Calculated properties

Within BLYP+D3, KClF6 (R-3m, rhombohedral) is found to have a volume of the unit cell (hexagonal axes, 24 atoms) of 354.1 Å³ and a volume per atom of 14.76 Å³.

Na3Ti8O16 (Pm) was studied in r2SCAN, where its volume of the unit cell equals 289.7 Å³, its number of formula units Z equals 1 and its volume per atom equals 10.73 Å³.

NaBiCu2O4 (Imm2) was studied in r2SCAN, where its volume of the unit cell equals 201.4 Å³, its number of atoms in the cell equals 16 and its volume per atom equals 12.59 Å³.

MoCoRh5Pb (Pmmm) was studied in PET-OMat-S (machine-learned potential), where its volume of the unit cell (8 atoms) equals 118.9 Å³.

ZrTiGe2O8 (Immm, orthorhombic) was studied in LDA, where its volume of the unit cell equals 246.3 Å³ and its number of atoms in the cell equals 24.

tetragonal perovskite KNbO3 was studied in r2SCAN+D3(BJ), where its volume of the unit cell equals 64.14 Å³ and its number of atoms in the cell equals 5.

Pb2TiSnO6 (Amm2) was studied in MACE-MPA-0 (machine-learned potential), where its volume of the unit cell equals 275.1 Å³, its number of formula units Z equals 2 and its volume per atom equals 13.75 Å³.

Within SCAN+rVV10, Sr2BiSbO6 (R-3, rhombohedral) is found to have a volume of the unit cell (hexagonal axes) of 440.8 Å³, a number of formula units Z of 3 and a volume per atom of 14.69 Å³.